DFT results

According to r2SCAN+rVV10, Ba3MnNpS6 in R-3c has an average atomic basin volume of barium from Bader analysis of 26.0 Å^3, an average atomic basin volume of manganese from Bader analysis of 11.3 Å^3, an average atomic basin volume of neptunium from Bader analysis of 20.5 Å^3 and an average atomic basin volume of sulfur from Bader analysis of 29.1 Å^3. At the r2SCAN+rVV10 level, C9H10O2 in No. 4 shows a ΔH_f of -0.26 eV per atom. According to DFT (r2SCAN), Sr2Tc2Ge2N in No. 12 has a DOS(E_F) of 0.44 per eV per atom. According to r2SCAN+rVV10, amorphous aluminum magnesium oxynitride (Mg/(Al+Mg) = 0.1, N/(N+O) = 0.5) (remark: a learned potential made the glass; this method failed its lab check; its conductivities tend to be low) has a vibrational thermal conductivity at 100 K in the Allen–Feldman model of 0.576 W/(m K), a vibrational thermal conductivity at 150 K in the Allen–Feldman model of 0.921 W/(m K), a vibrational thermal conductivity at 200 K in the Allen–Feldman model of 1.18 W/(m K), a vibrational thermal conductivity at 250 K in the Allen–Feldman model of 1.37 W/(m K), a vibrational thermal conductivity at 400 K in the Allen–Feldman model of 1.68 W/(m K) and a vibrational thermal conductivity at 500 K in the Allen–Feldman model of 1.78 W/(m K). At the r2SCAN with spin–orbit coupling level, C11H15NO2 in No. 4 shows a valence-band spin-splitting energy of 0.00 meV and a SOC-induced conduction-band spin splitting of 0.00 meV. According to DFT (r2SCAN), Fe13Ir3 in No. 221 has a maximum on-site magnetic moment of 2.99 μ_B, a magnetization of 2.28 T, an absolute value of the spin polarization at E_F of 28 % and an E(lowest non-FM order) − E(FM) of 147 meV per magnetic atom. According to r2SCAN+rVV10, Suzuki-type Na6MgBr8 has an elastic modulus c11 of 44.9 GPa, an elastic modulus c12 of 9.3 GPa and an elastic modulus c44 of 10.6 GPa. According to r2SCAN+rVV10, LiAlCr4Te8 in No. 216 has a magnetization M of 0.86 μB per atom. According to r2SCAN+rVV10, RbKOsCl6 in No. 149 has a first-neighbor distance r(Os–Cl) of 2.34 Å, a first-neighbor distance r(K–Cl) of 3.06 Å and a first-neighbor distance r(Rb–Cl) of 3.25 Å. According to r2SCAN with spin–orbit coupling, hole carriers in BaGe2As2 in No. 105 (remark: The undoped crystal's own electrons and holes change the coefficient by 10 μV/K or more up to 10¹⁸ per cm³ at 600 K and up to 10¹⁹ at 900 K, and the second set's often at heavier doping and lower temperature too. Those values hang on the gap, and on giving electrons and holes the same relaxation time. r2SCAN usually makes a gap too narrow. HSE06 gives these bands a gap of 0.69 eV) has a Seebeck coefficient S at T = 600 K and doping concentration 1e+18 cm⁻³ of 280 uV/K, a Seebeck coefficient S at T = 600 K and doping concentration 1e+19 cm⁻³ of 236 uV/K and a Seebeck coefficient S at T = 600 K and doping concentration 1e+20 cm⁻³ of 89 uV/K. According to PET-MAD-S 1.6 (machine-learned potential), Ta3W2Ru in No. 156 has an isotropic shear modulus μ (Hill approximation) of 85.23 GPa, a Young's modulus E in the Hill approximation of 224.8 GPa, a C11 of 315.9 GPa, a C12 of 151.4 GPa, a C13 of 148.1 GPa and a C33 of 338.1 GPa. According to DFT (r2SCAN), IrInO4 in No. 109 has an a-axis lattice constant of 6.588 Å and a unit-cell parameter c of 6.546 Å. At the r2SCAN+rVV10 level, Pnma CaZrO3(010) on monolayer WSe2 (remark: this method missed its lab check) shows an out-of-plane optical permittivity ε_∞,⊥ of the film of 4.23. According to DFT (r2SCAN), Co2Pt2NiAl in C2/m has a ΔH_f of -0.33 eV per atom. At the r2SCAN+rVV10 with HSE06 band edges level, a trigonal tin diselenide (0001)/monoclinic lutetium niobate (010) stack shows a valence band offset E_v(SnSe2) − E_v(LuNbO4) of 1.93 eV and a conduction band offset E_c(SnSe2) − E_c(LuNbO4) of -2.00 eV. At the DFT (r2SCAN) level, CaRh3O6 in P21/m shows a calculated electronic band gap of 0.31 eV.